Simulation summary

rhombohedral Cs$_3$CePa$_3$Se$_8$ in R$\bar{3}$m, #166 was studied in r²SCAN+rVV10, where its E_above_hull equals 39 meV atom⁻¹, its cohesive energy E$_c$ equals 4.94 eV/atom, its electronic DOS g(E$_F$) equals 0.51 per eV per atom, its band value of the electronic specific heat coefficient equals 17.8 mJ/(mol K²), its mass per unit volume equals 5.88 g/cc and its formation enthalpy with spin-orbit coupling equals -1.677 eV/atom. WPt9Al2 in P4/mmm was studied in r²SCAN, where its E_above_hull equals 28 meV atom⁻¹, its cohesive energy E$_c$ equals 6.09 eV/atom, its electronic DOS g(E$_F$) equals 0.49 per eV per atom, its band value of the electronic specific heat coefficient equals 13.8 mJ/(mol K²), its mass per unit volume equals 18.43 g/cc and its formation enthalpy with spin-orbit coupling equals -0.540 eV/atom. Within PBEsol+DMFT, hexagonal YPd$_2$Al in P6$_3$/mmc, #194 (sheared by +3.38% between the [11$\bar{2}$0] and [1$\bar{1}$00] axes) is found to have an electronic specific heat coefficient of 4.948 mJ/(mol K²). Within r²SCAN, tetragonal Y$_3$Ir$_2$Ag in P4/mmm, #123 is found to have an E_above_hull of 12 meV atom⁻¹, a cohesive energy E$_c$ of 5.63 eV/atom, an electronic DOS g(E$_F$) of 0.52 per eV per atom, a band value of the electronic specific heat coefficient of 7.32 mJ/(mol K²), a mass per unit volume of 9.89 g/cc and a formation enthalpy with spin-orbit coupling of -0.700 eV/atom. Within PBEsol+DMFT, Ti2PtAu in Cmmm is found to have an electronic specific heat coefficient of 14.064 mJ/(mol K²). triclinic Li$_2$NiW$_2$O$_8$ in P$\bar{1}$, #2 was studied in r²SCAN+U, where its isochoric heat capacity C$_V$ at T = 50 K equals 27 J/(mol K), its isochoric heat capacity C$_V$ at T = 100 K equals 86 J/(mol K), its isochoric heat capacity C$_V$ at T = 200 K equals 183 J/(mol K), its isochoric heat capacity C$_V$ at T = 298 K equals 237 J/(mol K), its isochoric heat capacity C$_V$ at T = 600 K equals 295 J/(mol K) and its isochoric heat capacity C$_V$ at T = 1000 K equals 313 J/(mol K). Within PBEsol+DMFT, cubic CoGaGe in F$\bar{4}$3m, #216 is found to have an electronic specific heat coefficient of 5.538 mJ/(mol K²). Ti4C in R-3m was studied in r²SCAN, where its E_above_hull equals 80 meV atom⁻¹, its cohesive energy E$_c$ equals 5.64 eV/atom, its electronic DOS g(E$_F$) equals 0.83 per eV per atom, its band value of the electronic specific heat coefficient equals 9.80 mJ/(mol K²) and its mass per unit volume equals 4.48 g/cc. Within PBEsol+DMFT, cubic MoCr$_4$Zn in F$\bar{4}$3m, #216 is found to have an electronic specific heat coefficient of 7.494 mJ/(mol K²). Within r²SCAN, orthorhombic PbErCuSe$_3$ in Pnma, #62 is found to have a S$_{vib}$ at 50 K of 51.0 J/(mol K), a S$_{vib}$ at 100 K of 118.8 J/(mol K), a S$_{vib}$ at 200 K of 210.6 J/(mol K), a S$_{vib}$ at 298 K of 267.6 J/(mol K), a S$_{vib}$ at 600 K of 370.8 J/(mol K) and a S$_{vib}$ at 1000 K of 447.0 J/(mol K). A (110)-oriented surface of cubic VCo$_2$Ga in Fm$\bar{3}$m, #225 (d$_{slab}$ = 8.0 Å) was studied in PBEsol+DMFT, where its electronic specific heat coefficient equals 17.160 mJ/(mol K²). A (110)-oriented surface of cubic Ta$_3$V in Fm$\bar{3}$m, #225 (d$_{slab}$ = 6.8 Å) was studied in PBEsol+DMFT, where its electronic specific heat coefficient equals 14.744 mJ/(mol K²). Within r²SCAN, tetragonal Ba$_2$PdAu in P4/mmm, #123 is found to have an E_above_hull of 36 meV atom⁻¹, a cohesive energy E$_c$ of 3.56 eV/atom, an electronic DOS g(E$_F$) of 0.52 per eV per atom, a band value of the electronic specific heat coefficient of 4.88 mJ/(mol K²), a mass per unit volume of 7.94 g/cc and a formation enthalpy with spin-orbit coupling of -0.646 eV/atom. tetragonal CoPd$_4$Al$_5$ in P4/mmm, #123 was studied in r²SCAN, where its E_above_hull equals 38 meV atom⁻¹, its cohesive energy E$_c$ equals 4.72 eV/atom, its electronic DOS g(E$_F$) equals 0.30 per eV per atom, its band value of the electronic specific heat coefficient equals 7.0 mJ/(mol K²) and its mass per unit volume equals 7.52 g/cc. Within PBEsol+DMFT, trigonal Ta$_3$W$_2$Ti in P3m1, #156 is found to have an electronic specific heat coefficient of 15.006 mJ/(mol K²). GdCuO2 in P63/mmc was studied in r²SCAN, where its S$_{vib}$ at 50 K equals 13.6 J/(mol K), its S$_{vib}$ at 100 K equals 36.8 J/(mol K), its S$_{vib}$ at 200 K equals 76.8 J/(mol K), its S$_{vib}$ at 298 K equals 107.2 J/(mol K), its S$_{vib}$ at 600 K equals 169.6 J/(mol K) and its S$_{vib}$ at 1000 K equals 218.8 J/(mol K). Within r²SCAN, tetragonal Ba$_3$Lu$_2$O$_7$ in I4/mmm, #139 is found to have an E_above_hull of 71 meV atom⁻¹, a cohesive energy E$_c$ of 5.89 eV/atom, an electronic DOS g(E$_F$) of 0.33 per eV per atom, a band value of the electronic specific heat coefficient of 9.4 mJ/(mol K²) and a mass per unit volume of 7.24 g/cc. PaHBrCl in R3m was studied in r²SCAN+rVV10, where its E_above_hull equals 1 meV atom⁻¹, its cohesive energy E$_c$ equals 4.44 eV/atom, its electronic DOS g(E$_F$) equals 0.04 per eV per atom, its band value of the electronic specific heat coefficient equals 0.40 mJ/(mol K²), its mass per unit volume equals 6.55 g/cc and its formation enthalpy with spin-orbit coupling equals -1.421 eV/atom. Within PBEsol+DMFT, oP10-CrB$_4$ is found to have an electronic specific heat coefficient of 1.285 mJ/(mol K²). Within r²SCAN, orthorhombic Ca$_2$Fe$_2$Co$_3$C$_4$ in Fmmm, #69 is found to have an E_above_hull of 214 meV atom⁻¹, a cohesive energy E$_c$ of 5.28 eV/atom, an electronic DOS g(E$_F$) of 0.16 per eV per atom, a band value of the electronic specific heat coefficient of 4.2 mJ/(mol K²) and a mass per unit volume of 5.96 g/cc. Within r²SCAN, cubic NaEuB$_{12}$ in Fm$\bar{3}$m, #225 is found to have an E_above_hull of 0.0 meV atom⁻¹, a cohesive energy E$_c$ of 5.88 eV/atom, an electronic DOS g(E$_F$) of 0.13 per eV per atom, a band value of the electronic specific heat coefficient of 4.2 mJ/(mol K²) and a mass per unit volume of 3.55 g/cc. orthorhombic YTiSi in Pnma, #62 was studied in r²SCAN, where its E_above_hull equals 50 meV atom⁻¹, its cohesive energy E$_c$ equals 5.18 eV/atom, its electronic DOS g(E$_F$) equals 0.59 per eV per atom, its band value of the electronic specific heat coefficient equals 4.14 mJ/(mol K²) and its mass per unit volume equals 4.42 g/cc. TiCo2Ge in P42/mmc was studied in PBEsol+DMFT, where its electronic specific heat coefficient equals 22.868 mJ/(mol K²). monoclinic TlMn$_4$O$_8$ in C2/m, #12 was studied in r²SCAN+U, where its E_above_hull equals 57 meV atom⁻¹, its electronic DOS g(E$_F$) equals 0.31 per eV per atom, its band value of the electronic specific heat coefficient equals 9.4 mJ/(mol K²), its mass per unit volume equals 4.65 g/cc and its formation enthalpy with spin-orbit coupling equals -1.724 eV/atom.